Calculations on K<sub>2</sub>MoO<sub>4</sub>(CO<sub>2</sub>) (space group #5) with DFT (PBEsol) yield a mass density of 2.52 g cm⁻³.
With DFT (r2SCAN), we obtain for LiNd (space group #221) a mass density of 4.42 g cm⁻³ and a total density of states (TDOS) at E<sub>F</sub> of 1.066 per eV per atom.